crystal & symmetry & system & functional & result \\
\hline
CuYS$_{2}$ & P3m1 & on the lattice of YCuSe2 & LDA & lowest optical phonon frequency at Γ (imaginary shown as negative) 59.89 cm⁻¹ \\
Rh$_{2}$Rb$_{3}$O$_{4}$ & Cmcm & - & r²SCAN shifted to the HSE06 gap & direct optical absorption onset E$_{onset}$ at 10 μm⁻¹ 1.58 eV; photovoltaic efficiency limit of a 0.5 μm film from direct optical transitions 30.0 % \\
LaRuH5 & Immm & - & r²SCAN shifted to the HSE06 gap & calculated energy difference ΔE (absorption onset minus band gap) 0.62 eV; direct optical absorption onset E$_{onset}$ at 10 μm⁻¹ 3.76 eV; direct optical absorption coefficient α at λ = 589 nm 0.00 per μm; photovoltaic efficiency limit of a 0.5 μm film from direct optical transitions 12.5 % \\
ReTl$_{3}$ClF$_{6}$ & P4/mbm & - & r²SCAN & V$_{zz}$ at the Re nucleus 3.86 ×10²¹ V/m²; EFG asymmetry (Re) 0.17; absolute value of eQV_zz/h at the rhenium nucleus 181 MHz; max. NQR freq. (Re) 54.0 MHz; V$_{zz}$ at the Cl nucleus 0.96 ×10²¹ V/m²; EFG asymmetry (Cl) 0.00 \\